First-principles data

Compound  Space group  Case  Functional  Remark  Result
Mn6SbO12  P-1  -  HSE06  -  computed least direct gap 0.83 eV; density 5.46 g/cm³; energy above competing phases 96 meV/atom
monoclinic Ge(SeO<sub>3</sub>)<sub>2</sub>  P2<sub>1</sub>/c, #14  interstitial O  r2SCAN with HSE06 band edges  further charges may be stable  unpaired electrons (charge +1) 1; unpaired electrons (charge 0) 0.00; unpaired electrons (charge -2) 0.00
ZnCN2  I-42d  interstitial N  HSE06  -  transition level above valence band (+1/-1) 2.48 eV; transition level below conduction band (+1/-1) 2.44 eV; transition level above valence band (-1/-3) 3.51 eV; transition level below conduction band (-1/-3) 1.41 eV
Sc12AgIn3  P4/mmm  -  r2SCAN  -  volume 23 Å³ per atom
trigonal SrAlGeH  P3m1, #156  -  r2SCAN  -  isochoric specific heat at 298 K 0.396 J/(g K)
NiWO4  P2/c  -  r2SCAN+U  -  density 7.91 g/cm³; energy above competing phases -62 meV/atom
monoclinic ordered In<sub>0.75</sub>Ga<sub>0.25</sub>N  Cm, #8  -  r2SCAN + spin-orbit coupling  The undoped crystal's own electrons and holes change the coefficient by 10 μV/K or more up to 10¹⁹ per cm³ at 600 K and up to 10²⁰ at 900 K, and the second set's often at heavier doping and lower temperature too. Those values, of which some even have their sign reversed, hang on the gap, and on giving electrons and holes the same relaxation time. r2SCAN usually makes a gap too narrow. HSE06 gives these bands a gap of 1.02 eV  undoped Seebeck coefficient (300 K) -470 μV/K; undoped Seebeck coefficient (600 K) -232 μV/K; undoped Seebeck coefficient (900 K) -160 μV/K
ZrCuSiAs-type LaMnAsO  P4/nmm  -  r2SCAN  -  formation energy -2.2 eV per atom